Computed values

With DFT-r2SCAN, we obtain for trigonal NiPtSb2 (P-3m1, #164) a unit cell volume of 75.91 Å³ and a number of atoms in the cell of 4.
With DFT-r2SCAN, we obtain for tetragonal CaCoPtSi2 (I-4m2, #119) a unit cell volume (10 atoms) of 162.3 Å³.
Calculations on Ni (Fm-3m) with DFT-r2SCAN yield a conventional cell volume of 42.06 Å³ and a number of atoms in the cell of 4.
With PET-MAD-S 1.6 (machine-learned potential), we obtain for orthorhombic Y4RuSe3 (Cmmm, #65) a conventional cell volume (16 atoms) of 393.3 Å³ and a volume per atom of 24.58 Å³.
Calculations on monoclinic TiSi2O6 (C2, #5) with MACE-MPA-0 (machine-learned potential) yield a cell volume (18 atoms) of 274.0 Å³.
Calculations on orthorhombic Si7C (Pmm2, #25) with DFT-r2SCAN yield a cell volume (8 atoms) of 138.2 Å³.
Calculations on AuCu3-type LaPd3 with DFT (LDA) yield a unit cell volume of 69.75 Å³ and a number of formula units Z of 1.
Calculations on brannerite-type MgV2O6 with rev-vdW-DF2 yield a cell volume of 202.7 Å³ and a number of atoms in the cell of 18.
With DFT-PBEsol, we obtain for orthorhombic Cu3ZnAl2 (Cmmm, #65) a cell volume of 152.0 Å³, a number of formula units Z of 2 and a volume per atom of 12.67 Å³.
With DFT-r2SCAN, we obtain for AcBO3 (P21/m) a conventional cell volume (10 atoms) of 140.1 Å³.
Calculations on cubic FeNi2O4 (Fd-3m, #227) with PET-OMAD-S (machine-learned potential) yield a volume of the conventional unit cell of 509.7 Å³ and a number of formula units Z of 8.
With PET-OMat-S (machine-learned potential), we obtain for orthorhombic FeB (Pnma, #62) a cell volume V (8 atoms) of 63.75 Å³.
With DFT-r2SCAN, we obtain for orthorhombic Mg3HgS3Te (Pmm2, #25) a conventional cell volume (8 atoms) of 205.7 Å³.
Calculations on trigonal SiGe3O8 (P3m1, #156) with DFT-PBE yield a cell volume of 243.4 Å³ and a number of formula units Z of 1.
Calculations on cubic RbCdF3 with DFT-HSE06 yield a unit cell volume (Z = 1) of 87.85 Å³.
Calculations on MgTiPtPd (F-43m) with DFT-PBEsol yield a cell volume of 245.4 Å³, a number of formula units Z of 4 and a volume per atom of 15.33 Å³.
With B3LYP, we obtain for L12 LuPt3 (Pm-3m, #221) a cell volume V (4 atoms) of 70.16 Å³.
With MS-PBEl, we obtain for CaAuAs (P-6m2) a cell volume (3 atoms) of 69.46 Å³.
With DFT-r2SCAN, we obtain for cubic AcGaO3 (Pm-3m, #221) a conventional cell volume of 61.35 Å³ and a number of formula units Z of 1.
With vdW-DF3-opt2, we obtain for monoclinic BiICl2 (P2_1/m, #11) a unit cell volume (Z = 2) of 232.4 Å³ and a volume per atom of 29.05 Å³.
With DFT-PBE, we obtain for monoclinic LuCd4O(BO3)3 (Cm, #8) a unit cell volume (36 atoms) of 438.1 Å³.
Calculations on trigonal LiV3Se6 (P-3m1, #164) with PBE+D3(BJ) yield a unit-cell volume (10 atoms) of 177.5 Å³.
Calculations on orthorhombic Au2AgZn (Cmmm, #65) with SCAN+rVV10 yield a unit cell volume of 128.9 Å³ and a number of atoms in the cell of 8.
Calculations on tetragonal MgScGa2 (P4/mmm, #123) with DFT-HSE06 yield a volume of the unit cell (4 atoms) of 72.44 Å³ and a volume per atom of 18.11 Å³.
Calculations on Zr2S3 (C2/m) with SevenNet-0 (machine-learned potential) yield a unit-cell volume (Z = 4) of 413.0 Å³ and a volume per atom of 20.65 Å³.
With DFT-PBEsol, we obtain for triclinic CdMgO2 (P1, #1) a unit cell volume of 110.6 Å³ and a number of atoms in the cell of 8.
Calculations on hexagonal MoPBr (P-6m2, #187) with DFT (LDA) yield a cell volume V (Z = 2) of 105.8 Å³.
Calculations on tetragonal NaMg6GaO8 (P4/mmm, #123) with DFT-r2SCAN yield a unit cell volume (Z = 1) of 152.5 Å³ and a volume per atom of 9.530 Å³.
With PET-OMat-S (machine-learned potential), we obtain for Cu2GaScSe4 (I-4) a volume of the unit cell (16 atoms) of 378.1 Å³.
Calculations on monoclinic Bi2SbAsSe2Te4 (Pm, #6) with r2SCAN+rVV10 yield a cell volume V of 311.2 Å³ and a number of formula units Z of 1.
Calculations on rock-salt SiC (Fm-3m) with PET-MAD-S 1.6 (machine-learned potential) yield a volume of the conventional unit cell of 65.65 Å³ and a number of atoms in the cell of 8.
Calculations on half-Heusler NbFeBi (F-43m, #216) with PET-OMat-S (machine-learned potential) yield a cell volume (12 atoms) of 226.1 Å³.